Computed values

crystal & space group & functional & remark & unit cell volume (Z = 2) [Å³] & volume per atom [Å³] \\
\hline
C$_{10}$H$_{8}$N$_{2}$O$_{2}$Te & P-1 & r2SCAN+D3(BJ) & doubtful: it relaxed to a cell whose proportions differ from the given one's by over 8% & 471.9 & 10.26 \\